DFT results

Calculations on TiCo2Zn (Fm-3m) with DFT-r2SCAN (remark: The state that began with all its spins parallel has lost its moments, and lies 40 meV per spin above this order in r2SCAN, which is far less than parallel spins do in the model. So its spins don't follow the model, and none of these values can be relied on) yield a Néel temperature of 349 K and a magnetic transition temperature (MFA) of 444 K.

Calculations on IrAl₂ (No. 71) with DFT-HSE06 yield a minimum optical phonon frequency ω_min at the Γ point (imaginary modes negative) of 173.9 1/cm.

With DFT-r2SCAN, we obtain for TlBaClF4 (C2/m) a r2SCAN gap without SOC of 3.48 eV.

With DFT-r2SCAN, we obtain for Gd₃NbO₇ (No. 2) a one-dimensional r.m.s. amplitude of vibration of gadolinium atoms at 0 K of 0.031 Å, a one-dimensional r.m.s. amplitude of vibration of niobium atoms at 0 K of 0.033 Å and a one-dimensional r.m.s. amplitude of vibration of oxygen atoms at 0 K of 0.058 Å.

With r2SCAN + SOC, we obtain for conduction electrons in Al₁₀Si₂O₁₉ (No. 6) a S (600 K, doping 1e+18 cm⁻³) of -520 uV/K, a S (600 K, doping 1e+19 cm⁻³) of -323 uV/K and a S (600 K, doping 1e+20 cm⁻³) of -137 uV/K.

Calculations on a F monovacancy in SrYF₅ (No. 15) (site 8f at 0.24 0.46 0.6, in the growth that favours it most) with r2SCAN with HSE06 band edges (remark: further charges may be stable) yield a formation energy ΔE_f with the Fermi level at the center of the bandgap of -1.78 eV.

Calculations on GdNi₂Sn (No. 194) with DFT-r2SCAN yield a largest atomic magnetic moment of 7.08 μ_B, a magnetization of 1.18 T, a magnitude of the spin polarization at the Fermi level of 10 % and an E(lowest non-FM order) − E(FM) of 5 meV per magnetic atom.

With r2SCAN with HSE06 band edges, we obtain for F on the S site in CdBeS₂ (No. 33) (site 4a at 0.05 0.6 0.66, in the growth that favours it most) (remark: further charges may be stable) a formation energy in the +1 charge state with the Fermi level at the valence band maximum of -0.25 eV, a formation energy in the 0 charge state with the Fermi level at the valence band maximum of 2.12 eV and a formation energy in the -1 charge state with the Fermi level at the valence band maximum of 4.39 eV.